Task: estimate the r2SCAN+rVV10 result for BaS2O3 [P-1, No. 2].
Answer: density ρ 3.71 g cm⁻³ and cohesive energy (E_coh) 4.82 eV per atom

Q: What does r²SCAN give for ScNp2O6 [Immm, No. 71]?
A: The density ρ is 9.31 g cm⁻³, the formation energy ΔE_cp relative to the most competing phases is 41 meV atom⁻¹ and the cohesive energy (E_coh) is 6.86 eV per atom.

Q: What does r2SCAN+rVV10 give for copper(I) perrhenate (CuReO4) [C2/c, No. 15]?
A: The density ρ is 7.43 g cm⁻³, the formation energy ΔE_cp relative to the most competing phases is 40 meV atom⁻¹ and the cohesive energy (E_coh) is 5.35 eV per atom.
When CuReO4 (phase not stated) is measured, the density is 5.7 g/cm³.

Task: estimate the r²SCAN result for Ta2FeH2 [I4/mmm, No. 139].
Answer: density ρ 13.28 g cm⁻³, formation energy ΔE_cp relative to the most competing phases 41 meV atom⁻¹, cohesive energy (E_coh) 5.18 eV per atom and N(E_F) 0.38 per eV per atom